Computed values

Calculations on orthorhombic Y3Pd3In2Sn (Amm2, orthorhombic) with DFT-r2SCAN yield an imaginary part of the interband dielectric function at 0.5 eV of 24, an imaginary part of the interband dielectric function at 0.75 eV of 16, an imaginary part of the interband dielectric function at 1 eV of 21, an imaginary part of the interband dielectric function at 1.25 eV of 29, an imaginary part of the interband dielectric function at 1.5 eV of 26 and an imaginary part of the interband dielectric function at 2 eV of 19.
With DFT-r2SCAN, we obtain for orthorhombic SrAgZn2Sn (Imm2, orthorhombic) an imaginary part of the interband dielectric function at 0.5 eV of 25, an imaginary part of the interband dielectric function at 0.75 eV of 29, an imaginary part of the interband dielectric function at 1 eV of 16, an imaginary part of the interband dielectric function at 1.25 eV of 17, an imaginary part of the interband dielectric function at 1.5 eV of 19 and an imaginary part of the interband dielectric function at 2 eV of 15.